| crystal | space group | functional | remark | net moment per formula unit [μB] |
|---|---|---|---|---|
| NaLaTi2O6 | Pmn21 | r2SCANh | - | 0.00 |
| intermetallic Ta5VPd2 | P-4m2 | r2SCAN | another spin order may be lower | 0.80 |
| platinum iridium oxide (Pt2IrO6) | C2/m | r2SCAN | - | 0.00 |
| ZrV4Se10 | P-3m1 | r2SCAN+rVV10 | another spin order may be lower | 4.33 |